Cs2CuMnSe4 [Fddd] by r²SCAN+rVV10 => enthalpy of formation -0.9 eV atom⁻¹
Ag3OF [C2/m, no. 12] by DFT-r2SCAN => enthalpy of formation -0.5 eV atom⁻¹
TiSnPtTe6 [Cm, no. 8] by TPSS (remark: doubtful: it includes the strain energy of another functional's geometry) => enthalpy of formation -0.3 eV atom⁻¹
Pd6MgIn [Cmmm, no. 65] by vdW-DF3-opt2 => enthalpy of formation -0.5 eV atom⁻¹
Zn5SSe3Te [R3m] by DFT-r2SCAN => enthalpy of formation -0.5 eV atom⁻¹
In2Ga3As3Bi2 [R3m, no. 160] by DFT-r2SCAN => enthalpy of formation -0.2 eV atom⁻¹
Ca2Ni2Sn [C2/c, no. 15] by DFT-r2SCAN => enthalpy of formation -0.4 eV atom⁻¹
Ta5MoSi8 [Amm2, no. 38] by PET-OMAD-S (machine-learned potential) => enthalpy of formation -0.4 eV atom⁻¹
Sc4Cu3Zn [Pmmm] by DFT-r2SCAN => enthalpy of formation -0.3 eV atom⁻¹
Zr3FeAu [Fmmm, no. 69] by DFT-r2SCAN => enthalpy of formation -0.2 eV atom⁻¹
HfPdGa [P-62c] by DFT-r2SCAN => enthalpy of formation -0.7 eV atom⁻¹
HfFeSb [F-43m, no. 216] by DFT-r2SCAN => enthalpy of formation -0.3 eV atom⁻¹
Hg3UTe2Br6 [C2/m, no. 12] by r²SCAN+U => enthalpy of formation -0.9 eV atom⁻¹
YCo2Al2 [I4/mmm] by DFT-HSE06 => enthalpy of formation -0.2 eV atom⁻¹
Ba2Ni3F10 [C2/m, no. 12] by r²SCAN+U => enthalpy of formation -3.1 eV atom⁻¹
BaHfSb2O8 [P-3m1] by DFT-r2SCAN => enthalpy of formation -2.2 eV atom⁻¹
Hf(SO4)2 [Pnma, no. 62] by r²SCAN+rVV10 => enthalpy of formation -2.1 eV atom⁻¹
Li4Ga [R-3m] by DFT-r2SCAN => enthalpy of formation -0.2 eV atom⁻¹
LaZn2Ga4 [Cmmm, no. 65] by DFT-r2SCAN => enthalpy of formation -0.3 eV atom⁻¹
MnFe3Al6 [Amm2, no. 38] by DFT-r2SCAN (remark: doubtful) => enthalpy of formation -0.2 eV atom⁻¹
TaCuAl [Imma, no. 74] by DFT-HSE06 => enthalpy of formation -0.3 eV atom⁻¹
Tl3Dy2SbTe6 [C2/m, no. 12] by r²SCAN+rVV10 => enthalpy of formation -0.9 eV atom⁻¹
Ag3SbS2Te2 [C2, no. 5] by r²SCAN+D4 (remark: doubtful: it includes the strain energy of another functional's geometry) => enthalpy of formation -0.1 eV atom⁻¹
PtAgZn4 [C2/m, no. 12] by DFT-r2SCAN => enthalpy of formation -0.2 eV atom⁻¹